Q: What does r2SCAN give for Cu3PtRh (space group C2/m, No. 12)?
A: The Rh local moment is 0.21 μ_B.

Task: estimate the r2SCAN result for Co8Mg3Y (space group R3m, No. 160).
Answer: Y local moment -0.28 μ_B